When Zr3RuPt2 (P4/mmm) is calculated with hybrid DFT (HSE06), the unit cell volume is 109.0 Å³, the number of formula units Z is 1 and the volume per atom is 18.17 Å³.
We ran DFT (r2SCAN) on Al<sub>2</sub>CO (P-6m2) and found that its unit cell volume (4 atoms) is 41.57 Å³.
When Li16Nb2P8O (R-3) is calculated with DFT (PBEsol), the unit cell volume (hexagonal axes, Z = 3) is 1270 Å³ and the volume per atom is 15.68 Å³.
When MnBi<sub>2</sub>Tl<sub>3</sub>Se<sub>6</sub> (C2/m) is calculated with r2SCAN+rVV10, the unit cell volume is 654.2 Å³, the number of formula units Z is 2 and the volume per atom is 27.26 Å³.
We ran r2SCAN+D3 on Cd<sub>3</sub>As<sub>2</sub> (I4<sub>1</sub>/acd) and found that its cell volume V is 4069 Å³ and its number of atoms in the cell is 160.
We ran DFT (PBE) on Ru5Si3 (P63/mcm) and found that its unit-cell volume (16 atoms) is 215.0 Å³.
When Li<sub>6</sub>Na<sub>2</sub>KSb<sub>3</sub> (Immm) is calculated with DFT (r2SCAN), the unit cell volume (24 atoms) is 504.0 Å³.
When InMg<sub>3</sub>C (Pm-3m) is calculated with DFT (PBEsol), the cell volume V is 88.50 Å³ and the number of atoms in the cell is 5.